We ran DFT (r2SCAN) on trigonal SrZn2As2 [No. 164] and found that its implicit (volume expansion) part of the temperature derivative of the energy gap at 300 K is -0.13 meV/K, its lattice expansion contribution to the zero-point renormalization of the band gap is -16 meV and its thermal expansion contribution to the band gap renormalization at 300 K (including zero-point expansion) is -43 meV.
We ran DFT (r2SCAN) on trigonal MgInAlF6 [No. 149] and found that its electron-phonon contribution to the band gap temperature coefficient at 300 K (fixed lattice) is -1.89 meV/K, its fixed-lattice el-ph contribution to ΔEg(ZPR) is -613 meV and its vibrational correction to the static bandgap at 300 K without lattice expansion is -1019 meV.
When ilmenite-type zinc metatitanate [No. 148] is calculated with DFT (r2SCAN), the implicit (volume expansion) part of the temperature derivative of the energy gap at 300 K is -0.02 meV/K, the lattice expansion contribution to the zero-point renormalization of the band gap is -4 meV and the thermal expansion contribution to the band gap renormalization at 300 K (including zero-point expansion) is -7 meV.
When monoclinic dibismuth tetroxide [No. 15] is calculated with DFT (r2SCAN), the implicit (volume expansion) part of the temperature derivative of the energy gap at 300 K is -0.09 meV/K, the lattice expansion contribution to the zero-point renormalization of the band gap is -30 meV and the thermal expansion contribution to the band gap renormalization at 300 K (including zero-point expansion) is -45 meV.